With r2SCAN meta-GGA, we obtain for Ca2Pd4Ga3Si (P-4m2) an elastic constant (C11) of 118 GPa, an elastic constant (C12) of 62.1 GPa, an elastic constant (C13) of 99.9 GPa, an elastic constant (C33) of 127 GPa, an elastic constant (C44) of 33.4 GPa and an elastic constant (C66) of 10.8 GPa.